Simulation summary

| Crystal | Space group | Functional | Result |
|---|---|---|---|
| NaPdAg₆ | Fm3̄m, #225 | r²SCAN | cell volume 554.6 Å³; number of formula units Z 4; volume per atom 17.33 Å³ |
| MnFeTe₂ | P3̄m1, #164 | GGA-PBE | cell volume (4 atoms) 79.31 Å³ |
| HfNi₂P₂ | P3̄m1, #164 | GGA-PBEsol | cell volume (Z = 1) 69.26 Å³ |
| Co₃Ga₂Al | P4/mmm, #123 | r²SCAN | cell volume 68.50 Å³; number of atoms in the cell 6 |
| CrSi2-type tantalum digermanide | - | r²SCAN | cell volume (9 atoms) 144.2 Å³ |
| YMg₄In₂ | P4₂/mnm, #136 | r²SCAN | cell volume (14 atoms) 336.8 Å³ |
| Mg2Zn3CdO6 | Cm | GGA-PBE | cell volume (Z = 2) 312.7 Å³; volume per atom 13.03 Å³ |
| ScAgO₂ | P3m1, #156 | GGA-PBEsol | cell volume (Z = 1) 51.37 Å³ |